DFT results

At the DFT-HSE06 level, AgC4O2Br2 in P21/c shows a computed smallest direct gap of 4.14 eV and a computed electronic band gap Eg with SOC included of 4.00 eV.